Computed values

Formula  Space group  System  Theory  Remark  Result
C₁₇H₁₄O₄  P-1  -  r2SCAN+rVV10  -  computed smallest direct band-gap energy Eg,dir 1.94 eV
Mo2Sb2O11  R-3m  -  r2SCAN+rVV10  -  computed minimum direct band gap with spin-orbit coupling 2.81 eV
TiGe₂(010)/ZnGeO₃(0001) junction  -  -  r2SCAN+rVV10  -  shortest interatomic distance across the interface 2.46 Å; interface dipole 0.50 eV
AlB2-type zirconium diboride  P6/mmm  strained +4.5% in shear between [11-20] and [1-100]  MACE-MPA-0 (machine-learned potential)  -  strain energy per atom 15.46 meV per atom; tangential stress 10.54 GPa
WV₂Si₆  C222  -  PET-MAD-S 1.6 (machine-learned potential)  -  lowest ω_opt(Γ) (< 0 if imaginary) 176.5 cm-1
TlH₃F₄  R-3c  -  r2SCAN shifted to the HSE06 gap+SOC  -  long-wavelength refractive index 1.54; optical permittivity ε_opt 2.38; real part of the complex refractive index at 589 nm 1.56; Δn (long-wavelength limit) 0.019; birefringence at 589 nm 0.017; Abbe number (νd) 40
tribarium silicate (Ba₃SiO₅)  I4/mcm  silicon-site niobium, 1 of 4 replaced  mBEEF  doubtful: it includes the strain energy of another functional's geometry  substitutional energy 3.29 eV
SnIn₂MgN₄  I-42m  -  PET-OMat-S (machine-learned potential)  -  G_VRH 59.48 GPa; VRH Young's modulus 152.8 GPa; elastic constant C11 164.7 GPa; elastic constant C12 93.62 GPa; elastic constant C13 95.99 GPa; elastic constant C33 164.6 GPa
C26H20N2  C2  -  hybrid DFT (HSE06)  -  computed smallest direct band-gap energy Eg,dir 2.53 eV; bandgap calculated with spin–orbit coupling (SOC) 2.53 eV
KAtBr2  R-3m  -  r2SCAN+rVV10  -  E_f -1.01 eV per atom
OsSbSe  P21/c  -  DFT (r2SCAN)  -  mass-specific isochoric heat capacity at 298 K 0.179 J/g·K
GaInS₂Se  Cmc2₁  ultrathin sheet, 1-layer slab  rVV10  -  cleavage energy Ecl 0.35 J/m2
Sm3Co6Sn5  Immm  -  DFT (r2SCAN)  -  E_f -0.34 eV per atom
P-3m1 Sb2Te(0001) on Fm-3m CaF2(111)  -  -  r2SCAN+rVV10 with HSE06 band edges  this method failed a lab check: a barrier's change between two metals on one substrate  electron barrier height 4.57 eV; hole barrier height 4.92 eV
CuHfGe  I4/mmm  -  DFT-PBEsol  -  crystal density 11.16 g/cm³; energy above the convex hull of competing phases -50 meV per atom; electronic DOS g(EF) 0.26 per eV per atom
stannite InZn₂CuSe₄  -  -  DFT (r2SCAN)  -  no 2.866; nc 2.817